DFT results

According to r2SCAN meta-GGA, monoclinic Li12Mg3Hf2Zr7N18 in C2/m, monoclinic has a cell volume (Z = 2) of 877.0 Å³.

According to HSE06+D3(BJ), 1T-palladium disulfide in P-3m1, trigonal has a cell volume of 48.39 Å³ and a number of atoms in the cell of 3.